Calculated properties

Task: estimate the DFT (r2SCAN) result for PbBiO(PO₄) (P-1, triclinic).
Answer: gap slope with pressure -19.1 meV/GPa, computed gap slope with log volume 0.80 eV and hydrostatic bulk modulus 41.7 GPa

Q: What does DFT (r2SCAN) give for Ca4GeN4 (P-1)?
A: The gap slope with pressure is 26.3 meV/GPa, the computed gap slope with log volume is -2.50 eV, the computed least direct gap slope with log volume is -2.18 eV and the hydrostatic bulk modulus is 95.3 GPa.

Q: What does r²SCAN+U give for Fe(NH₃)₂PO₄ (P2₁/c, monoclinic)?
A: The gap slope with pressure is -2.1 meV/GPa, the computed gap slope with log volume is 0.11 eV, the computed least direct gap slope with log volume is 0.13 eV, the log moment slope with log volume is 0.01 and the hydrostatic bulk modulus is 54.3 GPa.

Q: What does r²SCAN+rVV10 give for CHCuN₇ (P2₁2₁2₁, orthorhombic)?
A: The gap slope with pressure is -9.9 meV/GPa, the computed gap slope with log volume is 0.26 eV, the computed least direct gap slope with log volume is 0.15 eV, the log moment slope with log volume is 0.04 and the hydrostatic bulk modulus is 26.6 GPa.

Task: estimate the r²SCAN+rVV10 result for Ag2HgGeSe2S2 (Fmm2).
Answer: gap slope with pressure 25.8 meV/GPa, computed gap slope with log volume -1.53 eV, computed least direct gap slope with log volume -1.53 eV and hydrostatic bulk modulus 59.1 GPa

Q: What does r²SCAN+rVV10 give for TlYTe2 (R-3m)?
A: The gap slope with pressure is -149 meV/GPa, the computed gap slope with log volume is 5.37 eV, the computed least direct gap slope with log volume is 3.65 eV and the hydrostatic bulk modulus is 36.0 GPa.

Q: What does DFT (r2SCAN) give for Ba₃Gd₄O₉ (R3, rhombohedral)?
A: The gap slope with pressure is 19.3 meV/GPa, the computed gap slope with log volume is -2.02 eV, the computed least direct gap slope with log volume is -2.02 eV, the log moment slope with log volume is 0.02 and the hydrostatic bulk modulus is 105 GPa.

Task: estimate the DFT (r2SCAN) result for MnScGaS4 (Pnma).
Answer: gap slope with pressure -42.0 meV/GPa, computed gap slope with log volume 2.98 eV, computed least direct gap slope with log volume 2.98 eV, log moment slope with log volume 0.14 and hydrostatic bulk modulus 70.8 GPa